Calculated properties

According to r²SCAN, orthorhombic-I ZrO2 (Pbca, no. 61) has a volume of the unit cell of 271.2 Å³, a number of formula units Z of 8 and a volume per atom of 11.30 Å³. According to MACE-MPA-0 (machine-learned potential), cubic NaLi3Ti4Ir4Sn4 (P-43m, no. 215) has a unit cell volume (16 atoms) of 255.2 Å³. According to MEAM (force field), beta-Ti has a volume of the conventional unit cell of 35.29 Å³ and a number of atoms in the cell of 2. According to PET-OMat-S (machine-learned potential), chalcopyrite CuInSe2 (I-42d, no. 122) has a volume of the conventional unit cell (16 atoms) of 405.7 Å³. According to r²SCAN, tetragonal CaCuAl (I4/mmm, no. 139) has a volume of the unit cell of 259.2 Å³ and a number of atoms in the cell of 12. At the r²SCAN level, monoclinic Pb2SO5 (C2/m, no. 12) shows a unit cell volume of 501.6 Å³ and a number of atoms in the cell of 32. At the GGA-PBE level, rhombohedral ZnSiN2 (R3m, no. 160) shows a cell volume V (hexagonal axes, Z = 3) of 129.5 Å³. According to GGA-PBEsol, alpha-quartz SiO2 (P3121) has a volume of the unit cell of 116.1 Å³ and a number of formula units Z of 3. At the r²SCAN level, tetragonal PrCuSb2 (P4/nmm, no. 129) shows a unit cell volume of 195.8 Å³, a number of formula units Z of 2 and a volume per atom of 24.48 Å³. At the GGA-PBEsol level, cubic ZrNbF6 (Fm-3m, no. 225) shows a cell volume of 565.1 Å³ and a number of formula units Z of 4. At the rev-vdW-DF2 level, monoclinic Sc2In2SeS5 (Cm, no. 8) shows a unit cell volume of 478.6 Å³ and a number of formula units Z of 2. According to r²SCAN, monoclinic CsPbSn (C2, no. 5) has a unit cell volume of 1137 Å³ and a number of atoms in the cell of 24. According to optB86b-vdW, rhombohedral AsP (R3m, no. 160) has a unit cell volume (hexagonal axes, Z = 3) of 115.4 Å³ and a volume per atom of 19.23 Å³. At the r2SCAN+D3(BJ)+SOC level, orthorhombic Cd2HgMgSe4 (Pmm2, no. 25) shows a volume of the unit cell of 222.3 Å³, a number of formula units Z of 1 and a volume per atom of 27.79 Å³. At the PET-OMat-S (machine-learned potential) level, monoclinic Y2AlBN4 (Pm, no. 6) shows a cell volume (8 atoms) of 92.54 Å³. At the r2SCAN+rVV10 level, trigonal Tl2C6S (P-3m1, no. 164) shows a volume of the unit cell (Z = 1) of 159.0 Å³.